First-principles data

r2SCAN+rVV10 gives mercury sulfide (HgS) (Fm-3m) (on the lattice of PbS) a mean distance to the closest neighbouring atom of 2.971 angstrom and a ⟨d_NN⟩ (Hg site, 6-fold coordination) of 2.971 angstrom.

r2SCAN meta-GGA gives Pd on the Ir site (Pd(Ir)) in intermetallic IrCo5Al2 (Amm2) (1 in 4) a ΔE_sub of 0.1 eV.

r2SCAN+rVV10 shifted to the HSE06 gap gives Ga2PdBr4Cl4 (C2/m) a refractive index (589 nm, 35° from c) of 1.81, a n_b(589 nm) of 1.99 and a refractive index n at 37° from [100] (λ = 589 nm) of 2.12.

r2SCAN meta-GGA predicts that intermetallic VPdAu6 (P4/mmm) has a principal component of the electric field gradient at the vanadium site of -0.67 ×10²¹ V/m², a V quadrupolar coupling constant C_Q (absolute value) of 0.844 MHz, a highest-frequency V NQR line of 0.180 MHz, a principal component of the electric field gradient at the palladium site of 2.30 ×10²¹ V/m² and a Pd quadrupolar asymmetry parameter η_Q of 0.09.

r2SCAN+rVV10 gives CoB(110) [Pnma] on In2Se3(10-10) [P6_1] a smallest cross-interface atomic separation of 1.94 angstrom and an interfacial dipole of 0.42 eV.

r2SCAN + spin-orbit coupling gives holes in rubidium potassium scandium fluoride (Rb2KScF6) (I4/m) (remark: The holes are so heavy that they may hop rather than move in bands, which the calculation assumes) a (PF/τ)_max (300 K) of 5.5 ×10¹⁰ W/(m K² s), a (PF/τ)_max (600 K) of 6.3 ×10¹⁰ W/(m K² s) and a (PF/τ)_max (900 K) of 6.5 ×10¹⁰ W/(m K² s).

PBE0 gives CuAgP2N4 (I-4) a theoretical bandgap of 4.3 eV.

r2SCAN+rVV10 gives cesium cadmium bismuth hydride (Cs2CdBiH) (P2_1/m) a mean Cs Bader volume of 43.5 Å³, a mean Cd Bader volume of 30.0 Å³, a mean Bi Bader volume of 58.4 Å³ and a mean H Bader volume of 15.4 Å³.

r2SCAN meta-GGA gives Ni2Ge3 (Pnma) an interband ε_2 at 0.5 eV of 73, an interband ε_2 at 0.75 eV of 50, an interband ε_2 at 1 eV of 46, an interband ε_2 at 1.25 eV of 34, an interband ε_2 at 1.5 eV of 32 and an interband ε_2 at 2 eV of 25.

r2SCAN+D3(BJ) gives cesium magnesium silver oxide (CsMgAgO2) (Cmme) a direction-averaged optical dielectric constant of 3.861 and a n_avg (long-wavelength limit, mean over directions) of 1.965.

MEAM (force field) predicts that intermetallic MnFe2Ni (P4mm) (remark: without LO-TO splitting) has an ω_max(Γ) of 253 cm-1.

rVV10+SOC gives rhodium lead sulfide (Rh3Pb2S2) (R-3m) (+1.6% biaxial strain in the (0001) plane) a DOS near E_F (about ±0.2 eV) of 0.603 states/eV per atom.

HSE06 hybrid DFT predicts that AlInCu2Se3S (P1) has a theoretical minimum direct energy gap of 1.63 eV, a mass per unit volume of 4.96 g/cc and a ΔE vs. competing phases of 23 meV/atom.

r2SCAN meta-GGA predicts that strontium gadolinium bismuth oxide (Sr2GdBiO6) (P2_1/c) has a magnetic moment of 0.0 μ_B/atom.

TM gives Al6Sc2AsP3 (Amm2) a DOS near E_F (about ±0.4 eV) of 0.312 states/eV per atom.

r2SCAN+rVV10 with HSE06 band edges predicts that ZrS2(0001) [P-3m1] on top of Rb2SnCl6(111) [Fm-3m] has an E_v(ZrS2) - E_v(Rb2SnCl6) of 1.14 eV and an E_c(ZrS2) - E_c(Rb2SnCl6) of -0.960 eV.